Calculated properties

[r2SCAN] Sc-Mg-Pd compound ScMg3Pd4 in P4/mmm: 3d orbital population per Sc atom (occupied states) = 1.8, Sc 3d-band center vs. E_F (occupied states) = -2.71 eV, 4d orbital population per Pd atom (occupied states) = 9.5, Pd 4d-band center vs. E_F (occupied states) = -3.41 eV
[r2SCAN+U] cadmium indium vanadium fluoride CdInVF6 in C2: 4d orbital population per Cd atom (occupied states) = 10, VBM-referenced center of mass of the occupied Cd 4d partial DOS = -7.74 eV, 5s orbital population per In atom (occupied states) = 1.9, VBM-referenced center of mass of the occupied In 5s partial DOS = -1.44 eV, 5p orbital population per In atom (occupied states) = 0.3, VBM-referenced center of mass of the occupied In 5p partial DOS = -4.95 eV
[r2SCAN+rVV10] scandium indium iodide ScIn2I5 in Cm: 3d orbital population per Sc atom (occupied states) = 1.6, 5s orbital population per In atom (occupied states) = 1.9, VBM-referenced center of mass of the occupied In 5s partial DOS = -2.78 eV, 5p orbital population per In atom (occupied states) = 1.0, 5p orbital population per I atom (occupied states) = 5.3, VBM-referenced center of mass of the occupied I 5p partial DOS = -1.95 eV
[r2SCAN] NaSc(SeO3)2 in Pnma: 3d orbital population per Sc atom (occupied states) = 1.2, VBM-referenced center of mass of the occupied Sc 3d partial DOS = -3.35 eV, 4p orbital population per Se atom (occupied states) = 2.1, VBM-referenced center of mass of the occupied Se 4p partial DOS = -4.94 eV, 2p orbital population per O atom (occupied states) = 4.9, VBM-referenced center of mass of the occupied O 2p partial DOS = -2.71 eV
[r2SCAN] calcium rhodium platinum arsenide Ca2RhPt3As4 in P-4m2: 4d orbital population per Rh atom (occupied states) = 8.4, Rh 4d-band center vs. E_F (occupied states) = -2.51 eV, 5d orbital population per Pt atom (occupied states) = 8.9, Pt 5d-band center vs. E_F (occupied states) = -3.97 eV, 4s orbital population per As atom (occupied states) = 1.7, As 4s-band center vs. E_F (occupied states) = -11.82 eV
[r2SCAN] Au-In-Sn compound Au2In3Sn in R3m: 5s orbital population per Sn atom (occupied states) = 1.5, Sn 5s-band center vs. E_F (occupied states) = -7.17 eV, 5p orbital population per Sn atom (occupied states) = 2.5, Sn 5p-band center vs. E_F (occupied states) = -3.52 eV
[r2SCAN+rVV10] bismuth antimonide BiSb11 in Cm: 6s orbital population per Bi atom (occupied states) = 1.9, Bi 6s-band center vs. E_F (occupied states) = -11.33 eV, 6p orbital population per Bi atom (occupied states) = 3.0, Bi 6p-band center vs. E_F (occupied states) = -3.35 eV, 5s orbital population per Sb atom (occupied states) = 1.8, Sb 5s-band center vs. E_F (occupied states) = -9.51 eV
[r2SCAN+rVV10] Fr2PtSe2 in Immm: 5d orbital population per Pt atom (occupied states) = 8.8, VBM-referenced center of mass of the occupied Pt 5d partial DOS = -2.67 eV, 4p orbital population per Se atom (occupied states) = 4.8, VBM-referenced center of mass of the occupied Se 4p partial DOS = -2.78 eV
[r2SCAN] Fe3Sn7 in Im-3m: 3d orbital population per Fe atom (occupied states) = 6.8, Fe 3d-band center vs. E_F (occupied states) = -2.65 eV, 5s orbital population per Sn atom (occupied states) = 1.5, Sn 5s-band center vs. E_F (occupied states) = -7.27 eV, 5p orbital population per Sn atom (occupied states) = 2.6, Sn 5p-band center vs. E_F (occupied states) = -3.61 eV
[r2SCAN+U] nickel gold fluoride NiAuF5 in C2/c: 3d orbital population per Ni atom (occupied states) = 8.1, VBM-referenced center of mass of the occupied Ni 3d partial DOS = -2.03 eV, 5d orbital population per Au atom (occupied states) = 8.7, VBM-referenced center of mass of the occupied Au 5d partial DOS = -3.08 eV, 2p orbital population per F atom (occupied states) = 5.6, VBM-referenced center of mass of the occupied F 2p partial DOS = -3.17 eV
[r2SCAN+U] K4 O17 Si4 U3 in C2/m: 3p orbital population per K atom (occupied states) = 6.0, VBM-referenced center of mass of the occupied K 3p partial DOS = -14.35 eV, 6d orbital population per U atom (occupied states) = 1.5, VBM-referenced center of mass of the occupied U 6d partial DOS = -5.32 eV, 5f orbital population per U atom (occupied states) = 2.6, VBM-referenced center of mass of the occupied U 5f partial DOS = -2.33 eV
[r2SCAN] Y-Sc-Ni compound Y3Sc3Ni in C2/m: 4d orbital population per Y atom (occupied states) = 2.2, Y 4d-band center vs. E_F (occupied states) = -1.23 eV, 3d orbital population per Sc atom (occupied states) = 1.7, Sc 3d-band center vs. E_F (occupied states) = -1.03 eV, 3d orbital population per Ni atom (occupied states) = 8.8, Ni 3d-band center vs. E_F (occupied states) = -2.32 eV